Calculated properties

Compound; Space group; System; measured; Functional; Remark; Result
germanium-I; -; complex formed by Sb on a lattice site and P on a lattice site; -; HSE06; -; "binding energy for p-type limit, EF = Ev (energy released on pairing) -0.43 eV; binding energy for EF = Ev + Eg/2 (energy released on pairing) -0.43 eV; binding energy for n-type limit, EF = Ec (energy released on pairing) 0.25 eV; binding energy for neutral pair from neutral constituents (energy released on pairing) 0.25 eV"
BaScGeF; P4/nmm, No. 129; -; -; GLLB-SC; doubtful; mh* (harmonic average over directions) 3.354 m_e
BaCo(PO4)F; P212121, No. 19; -; -; r²SCAN+U; -; "C44 44.6 GPa; C55 44.9 GPa; C66 33.5 GPa"
NdSiBO5; P31, No. 144; -; -; r2SCAN; 4f levels left out; "E_hull 0.0 meV/atom; D_calc 4.90 g/cc"
LiPtH; P4/mmm, No. 123; -; -; PBEsol; without LO-TO splitting; highest phonon wavenumber at q = 0 (without LO–TO splitting) 963 cm⁻¹
Ti3Ir2PdAl3; P-62m, No. 189; -; -; HSE06; -; frequency of the lowest Γ-point optical mode (negative values denote imaginary frequencies) 101.5 cm⁻¹
Ba2GeSe4; P21/m; -; -; r²SCAN+rVV10; -; "single-axis rms displacement u_rms (Ba, 0 K) 0.044 angstrom; single-axis rms displacement u_rms (Ge, 0 K) 0.042 angstrom; single-axis rms displacement u_rms (Se, 0 K) 0.049 angstrom"
orthorhombic calcium silicon nitride; -; on the r2SCAN structure; optical gap 4.16 eV (orthorhombic, powder, diffuse reflection spectrum); G0W0 from r²SCAN; -; calculated band gap 5.35 eV
Ca2Au3ZnGa4; P-4m2, No. 115; -; -; r2SCAN; -; "wavelength of the dip in R(λ) 680 nm; dip reflectance 58 %"
Lu3Si5 in contact with O-terminated diamond(111); -; -; -; r2SCAN; -; γ_int -6.11 J/m²
LaNiRhGa2; P4/nmm, No. 129; -; -; r2SCAN; -; "Fermi-level DOS projected onto La 5d orbitals (per eV per La atom) 0.65; Fermi-level DOS projected onto La 4f orbitals (per eV per La atom) 0.066; Fermi-level DOS projected onto Ni 3d orbitals (per eV per Ni atom) 0.45; Fermi-level DOS projected onto Rh 4d orbitals (per eV per Rh atom) 0.21; Fermi-level DOS projected onto Ga 4s orbitals (per eV per Ga atom) 0.033; Fermi-level DOS projected onto Ga 4p orbitals (per eV per Ga atom) 0.38"
Y2Ir2Li; Immm, No. 71; -; -; LAK; -; density of states N(E) averaged over approximately EF ± 0.2 eV 0.381 states/eV per atom